DFT results

With r²SCAN+rVV10, we obtain for non-crystalline SiN:H (52 at.% Si, 34 at.% N and 14 at.% H, 2.393 g/cc) (remark: a learned potential made the glass) a pressure of -1.4 GPa.

With r²SCAN, we obtain for ScAl3N4 in Amm2 ((010)-plane biaxial strain: -1%) (remark: without LO-TO splitting) a highest zone-center phonon frequency of 750 cm-1.

With r²SCAN+rVV10 with HSE06 band edges, we obtain for a nitrogen vacancy in C9H7NO4Zn in C2/c a zero phonon line (hole capture at charge -1) of 3.10 eV, a relaxation energy (hole capture at charge -1) of 0.59 eV, a mean phonon energy (hole capture at charge -1) of 125 meV, a classical barrier to nonradiative capture (hole capture at charge -1) of 2.68 eV, an emission peak if radiative (hole capture at charge -1) of 2.51 eV and an emission width at 300 K (hole capture at charge -1) of 0.64 eV.

Calculations on BaAgSi3 in I4mm with r²SCAN yield a bulk modulus of 71 GPa.

With r²SCAN+U+rVV10, we obtain for Tl4MnCl6 in P4/mnc a formation energy of -1.30 eV/atom.

Calculations on SrLaSi4N7 in P6_3mc with HSE yield a calculated band gap of 3.66 eV.

Calculations on Cu2CdGeTeSSe2 in Cm with rev-vdW-DF2 yield a calculated band gap of 0.00 eV.

With r²SCAN+rVV10, we obtain for Cs2TeS2 in Cmc2_1 an electron density of states mass of 1.4 m_e, an effective density of conduction states at 300 K of 4.3e+19 per cm³, a distance to the next conduction band of 0.25 eV, a hole mass of 2.9 m_e, a hole density of states mass of 3.7 m_e and an effective density of valence states at 300 K of 1.8e+20 per cm³.

Calculations on ZrNb2C2 in R-3m with GGA-PBEsol yield a bulk modulus of 228 GPa.

With r²SCAN+rVV10, we obtain for Ba6Sb2P in P2_1/c a volume of 44.7 Å³/atom.

With r²SCAN, we obtain for Sc4Pd7Si2 in Pbam a calculated band gap of 0.00 eV.

Calculations on a calcium antisite on the barium site in double perovskite Ba2CaTeO6 with r²SCAN with HSE06 band edges yield a transition level above valence band (+1/0) of 0.64 eV, a transition level below conduction band (+1/0) of 4.58 eV and a transition level above valence band (0/-2) of 4.62 eV.